Simulation summary

Ga2Ni4LaY in P-6m2 by hybrid DFT (HSE06) -> unit cell volume 137.2 Å³, number of atoms in the cell 8, volume per atom 17.15 Å³
C16H15FN4O in P-1 by r2SCAN+rVV10 -> unit cell volume 651.9 Å³, number of formula units Z 2
Ta5V3N6 in C2/m by DFT (PBEsol) -> unit cell volume 301.3 Å³, number of atoms in the cell 28
InAgPt2 in P4/mmm by PET-OMat-S (machine-learned potential) -> unit cell volume (Z = 1) 68.54 Å³
KCuZnTe2 in I-4m2 by DFT (r2SCAN) -> unit cell volume (10 atoms) 273.1 Å³
ordered Mg0.5Zn0.5SnAs2 in Pc by DFT (PBEsol) -> unit cell volume 419.9 Å³, number of atoms in the cell 16
GaIn2Se3 in C2/m by DFT (LDA) -> unit cell volume (24 atoms) 581.3 Å³, volume per atom 24.22 Å³
ZnSr2Se3 in Pnma by r2SCAN+rVV10 -> unit cell volume (Z = 4) 631.4 Å³
Mo3W2Nb4 in P-3m1 by DFT (PBEsol) -> unit cell volume (9 atoms) 146.6 Å³, volume per atom 16.29 Å³
La4CoIn in F-43m by DFT (PBE) -> unit cell volume (Z = 16) 2834 Å³, volume per atom 29.52 Å³
ZrHf2SSe5 in P3m1 by PBE+D3(BJ) -> unit cell volume 214.5 Å³, number of formula units Z 1, volume per atom 23.83 Å³
ordered Ga0.25Al0.75P0.75As0.25 in R3m by MACE-MPA-0 (machine-learned potential) -> unit cell volume (hexagonal axes, 24 atoms) 513.1 Å³
tetragonal lanthanum orthoniobate by SevenNet-l3i5 (machine-learned potential) -> unit cell volume (Z = 4) 348.6 Å³
CaSnO3 (calcium metastannate) in I4/mcm by hybrid DFT (HSE06) -> unit cell volume (20 atoms) 250.8 Å³
FeCaLiN2 in C2/m by DFT (r2SCAN) -> unit cell volume 274.4 Å³, number of formula units Z 4
TiTaC2 in P2/m by DFT (PBEsol) -> unit cell volume 125.4 Å³, number of formula units Z 3